Computed values

With r2SCAN+rVV10, we obtain for Ir1 Rb1 Se2 (space group R-3m) a unit cell volume (hexagonal axes) of 285.6 Å³, a number of atoms in the cell of 12 and a volume per atom of 23.80 Å³.
Calculations on Cd2 Cs2 O1 Se2 (space group C2/m) with DFT-PBEsol yield a unit cell volume of 399.2 Å³, a number of atoms in the cell of 14 and a volume per atom of 28.52 Å³.